According to GGA-PBE, cubic perovskite potassium niobate has a unit cell volume of 65.24 Å³ and a number of atoms in the cell of 5.

At the SevenNet-l3i5 (machine-learned potential) level, AsGa$_4$P$_3$ (Amm2) shows a unit cell volume of 342.8 Å³, a number of formula units Z of 2 and a volume per atom of 21.43 Å³.

At the r2SCAN+rVV10 level, ClHOZn (P6$_3$mc) shows a unit cell volume (8 atoms) of 98.80 Å³.

According to LDA, MoSb$_2$Ti$_5$ (P-4m2) has a unit cell volume (Z = 1) of 130.9 Å³ and a volume per atom of 16.36 Å³.